Calculated properties

compound; symmetry; system; theory; remark; result; observed
monolayer MoSe2 on Sc(0001); -; -; r²SCAN+rVV10; -; "work per unit area to rigidly separate the interface 2.352 J/m²; height of the monolayer above the substrate surface 1.971 Å; WF of the contact 3.677 eV; sheet-induced vacuum level shift 0.671 eV"; -
LiAg2MnCl6; P1, no. 1; -; r²SCAN+U; -; net magnetization 0.20 T; -
VRh6Ir2; C2/m, no. 12; -; r²SCAN; -; "reflectance at 450 nm 74 %; reflectance at 550 nm 75 %; reflectance at 633 nm 75 %; reflectance at 650 nm 76 %"; -
Sr6NiZn; Amm2, no. 38; -; r²SCAN; -; ρλ product along the least favorable axis 37.9 ×10⁻¹⁶ Ω m²; -
Y10PtIn3; P6_3/mmc, no. 194; -; r²SCAN; -; "per-atom electron population of the occupied Y(4d) states 2.0; normalized first moment of the occupied Y 4d projected density of states about EF -1.37 eV; per-atom electron population of the occupied Pt(5d) states 8.9; normalized first moment of the occupied Pt 5d projected density of states about EF -3.99 eV; per-atom electron population of the occupied In(5s) states 1.2; normalized first moment of the occupied In 5s projected density of states about EF -5.78 eV"; -
Sr3La(CN2)2F5; Cm, no. 8; -; HSE06+D3; -; total magnetic moment per atom 0.00 Bohr magnetons per atom; -
K2ScInO4; P-6m2, no. 187; m/n superlattice, m = 2, n = 2; PBEsol; -; "directionally averaged hole effective mass (harmonic mean) 1.237 mₑ; median photon energy of the optical transitions 8.044 eV"; -
Li2La2Si3; Cmcm, no. 63; -; r²SCAN; -; "reflectance at 450 nm 46 %; reflectance at 550 nm 48 %; reflectance at 633 nm 47 %; reflectance at 650 nm 47 %"; -
CaTe2; I4/mcm; holes; r²SCAN + spin-orbit coupling; The undoped crystal's own electrons and holes change the coefficient by 10 μV/K or more up to 10¹⁸ per cm³ at 300 K, up to 10¹⁹ at 600 K and up to 10²⁰ at 900 K, and the second set's often at heavier doping and lower temperature too. Those values, of which some even have their sign reversed, hang on the gap, and on giving electrons and holes the same relaxation time. r2SCAN usually makes a gap too narrow. HSE06 gives these bands a gap of 0.58 eV; "600 K Seebeck coefficient when doped to 1e+18 carriers per cubic centimeter -27 μV/K; 600 K Seebeck coefficient when doped to 1e+19 carriers per cubic centimeter 141 μV/K; 600 K Seebeck coefficient when doped to 1e+20 carriers per cubic centimeter 111 μV/K"; -
K2Au2ZrTe4; C222, no. 21; -; HSE06; -; formation enthalpy -0.78 eV/atom; -
BaCeN2; P63/mmc; -; r²SCAN shifted to the HSE06 gap; -; "ordinary refractive index at 589 nm 3.69; refractive index along the c axis at 589 nm 3.85"; -
BaCaLa2Ir; P4/mmm, no. 123; -; mBEEF; -; average DOS within approximately ±0.2 eV of the Fermi level 0.758 states/eV per atom; -
CsLiZn2Br6; C2/c, no. 15; -; r²SCAN+rVV10; -; volume per atom 34.7 Å3/atom; -
LuInGa2N4; P3m1; -; r²SCAN; -; "mass density 7.348 g/cm3; mean distance to the closest neighbouring atom 2.020 Å; a 3.391 Å; c 11.01 Å; average nearest-neighbor distance at the 4-coordinate Lu site 2.149 Å"; -
MgTlP; P4/nmm; -; PBEsol; -; volume per atom 22.8 Å3/atom; -
BaGe(BO3)2; R-3, no. 148; 600 K; r²SCAN; -; "phonon thermal conductivity 3.2 W/(m K); monoisotopic lattice thermal conductivity 3.3 W/(m K); phonon thermal conductivity κph in grains of size 100 nm 2.6 W/(m K); lattice thermal diffusivity αL 1.1 mm²/s; volumetric specific heat at constant volume 2.98 MJ/(m³ K); heat-capacity-weighted mean anharmonic linewidth relative to frequency (%) 3.4"; -
Ba3Si2B6O16; P-1; at 300 K; r²SCAN; -; "median mean free path of heat carriers 20 nm; median group velocity vg of the heat carriers 2.9 km/s; median lifetime of heat-carrying phonons 7.6 ps"; -
CaInBr3; Cmcm, no. 63; -; r²SCAN+rVV10; -; "mass density 4.13 g/cm3; E_compound − E_competing phases -3 meV per atom; cohesive energy of the solid 3.53 eV/atom"; -
CaMgAsBr; R-3m, no. 166; -; r²SCAN; -; electronic band gap at the r2SCAN level without SOC 2.32 eV; -
Hg3SiO2F6; P-3m1; -; r²SCAN+rVV10; -; "average volume of mercury atoms by Bader partitioning 22.0 Å^3; average volume of silicon atoms by Bader partitioning 2.3 Å^3; average volume of oxygen atoms by Bader partitioning 15.2 Å^3; average volume of fluorine atoms by Bader partitioning 13.8 Å^3"; -
CrAs; P6_3/mmc, no. 194; -; r²SCAN; -; total magnetic moment per atom 0.00 Bohr magnetons per atom; CrAs (zincblende, F-43m): saturation moment per atom = 1.5 μB (film, 300 K, epitaxial on GaAs(001), field in plane, SQUID magnetometry)
CuAlF4; P-43m, no. 215; -; LDA; -; theoretical band gap 0.44 eV; -
Ta3ReRu; P4/mmm, no. 123; -; r²SCAN; -; local magnetic moment on Ru 0.31 μB; -
Sc3MnFe8; R3m, no. 160; -; r²SCAN; -; DOS at EF 1.04 per eV per atom; -
Ce3MnBi5; P63/mcm; -; r²SCAN+rVV10; -; "real part of the dielectric function at 633 nm 2.9; imaginary part of the dielectric function at 633 nm 22"; -
LiAlTe2; I-42d, no. 122; Ni atom occupying a Li lattice site, growth conditions most conducive to defect formation; r²SCAN+rVV10 with HSE06 band edges; further charges may be stable; "formation energy (charge +2, Fermi level at VBM) 0.34 eV; formation energy (charge +1, Fermi level at VBM) -0.02 eV; formation energy (charge 0, Fermi level at VBM) 0.89 eV; formation energy (charge -1, Fermi level at VBM) 3.20 eV"; -
ScZr2Al6; P6/mmm, no. 191; -; r²SCAN; -; ρλ product along the least favorable axis 38.8 ×10⁻¹⁶ Ω m²; -
NiRu3Rh2; P-1, no. 2; -; r²SCAN; -; "Ni-3d N(EF) per eV per Ni atom 1.30; Ru-4d N(EF) per eV per Ru atom 1.00; Rh-4d N(EF) per eV per Rh atom 0.98"; -
LaIr2Sn2; P21/m; -; r²SCAN; -; DOS(EF) (with SOC) 0.64 per eV per atom; -
Rb2Sn2(NH3); P2_1/c, no. 14; -; r²SCAN+rVV10 shifted to the HSE06 gap; -; "long-wavelength limit of the optical refractive index n∞ 2.76; high-frequency dielectric constant 7.61; 589 nm refractive index 4.17; optical birefringence (λ → ∞) 0.062; birefringence at 589 nm 0.589; energy at which direct absorption first reaches 1 per micrometre 1.90 eV"; -
PbSnO3; R-3; +4.5% uniaxial strain along [1-100]; r²SCAN; doubtful; E(ε) − E(0) 12.31 meV per atom; -
Ca7Al10; R-3m, no. 166; -; r²SCAN; -; "real part of the dielectric function at 633 nm -2.4; imaginary part of the dielectric function at 633 nm 20"; -